First-principles data

* NaTaN2 (space group R-3m): SevenNet-0 (machine-learned potential) volume of the conventional unit cell (hexagonal axes, Z = 3) 146.7 Å³, volume per atom 12.23 Å³
* AlMoTi<sub>2</sub>C<sub>2</sub> (space group P6<sub>3</sub>mc): PET-OMAD-S (machine-learned potential) volume of the conventional unit cell 145.6 Å³, number of atoms in the cell 12, volume per atom 12.14 Å³
* Mg6Pd2Sn (space group Immm): r²SCAN volume of the conventional unit cell 734.0 Å³, number of atoms in the cell 36
* BiKSeTe (space group R3m): r²SCAN volume of the conventional unit cell (hexagonal axes, 12 atoms) 405.7 Å³
* HfAl<sub>2</sub>CaO<sub>6</sub> (space group Pmc2<sub>1</sub>): r²SCAN volume of the conventional unit cell (Z = 2) 196.0 Å³, volume per atom 9.800 Å³
* Sr<sub>4</sub>O<sub>6</sub>S<sub>2</sub> (space group P1): r²SCAN volume of the conventional unit cell 1295 Å³, number of atoms in the cell 72
* AgHf (space group P4/nmm): r2SCAN+D4 volume of the conventional unit cell 76.72 Å³, number of atoms in the cell 4
* PtFe<sub>8</sub>Cu (space group Cmmm): GGA-PBEsol volume of the conventional unit cell 231.5 Å³, number of atoms in the cell 20
* ZnMgSe<sub>2</sub> (space group Cm): PET-OMat-S+D3(BJ) (machine-learned potential) volume of the conventional unit cell 388.1 Å³, number of formula units Z 4, volume per atom 24.26 Å³
* Tl<sub>2</sub>Na<sub>2</sub>SI<sub>2</sub> (space group I4/mmm): r2SCAN+rVV10 volume of the conventional unit cell (Z = 2) 487.8 Å³
* CsAu (space group Fm-3m): GGA-PBE volume of the conventional unit cell 410.2 Å³, number of formula units Z 4, volume per atom 51.28 Å³
* Ga<sub>3</sub>Cu<sub>7</sub>Li<sub>2</sub> (space group I4/mmm): r²SCAN volume of the conventional unit cell (24 atoms) 294.0 Å³
* SnMoZr<sub>6</sub> (space group Pm-3): MS1 volume of the conventional unit cell 171.3 Å³, number of atoms in the cell 8, volume per atom 21.41 Å³
* Pt<sub>2</sub>Ta<sub>3</sub>Ti<sub>3</sub> (space group R32): r²SCAN volume of the conventional unit cell (hexagonal axes) 394.6 Å³, number of atoms in the cell 24
* CaGeO3 (space group Cmcm): r²SCAN volume of the conventional unit cell 207.6 Å³, number of atoms in the cell 20, volume per atom 10.38 Å³
* indium sesquioxide (space group C2/m): MACE-MPA-0 (machine-learned potential) volume of the conventional unit cell 274.6 Å³, number of atoms in the cell 20
* Ge2STe (space group P21/m): optB86b-vdW volume of the conventional unit cell (8 atoms) 194.5 Å³
* In4Se3S (space group C2/m): PBE+D3(BJ) volume of the conventional unit cell 920.4 Å³, number of formula units Z 4
* Ga<sub>6</sub>HfY (space group P4/mmm): HSE volume of the conventional unit cell 144.8 Å³, number of formula units Z 1
* ZnLi<sub>7</sub>B<sub>3</sub>N<sub>6</sub> (space group C2): r2SCAN+rVV10 volume of the conventional unit cell (34 atoms) 332.2 Å³, volume per atom 9.770 Å³
* Ge<sub>2</sub>BiSb<sub>3</sub>Te<sub>8</sub> (space group C222): GGA-PBEsol volume of the conventional unit cell (Z = 2) 874.8 Å³, volume per atom 31.24 Å³
* CdI2-type hafnium(IV) selenide: PBE+D3(BJ) volume of the conventional unit cell (Z = 1) 72.61 Å³
* PtPdCaGe<sub>2</sub> (space group P4/nmm): r²SCAN volume of the conventional unit cell 187.9 Å³, number of formula units Z 2
* ZrInSr<sub>2</sub>S<sub>5</sub> (space group Cmc2<sub>1</sub>): r²SCAN volume of the conventional unit cell 851.0 Å³, number of atoms in the cell 36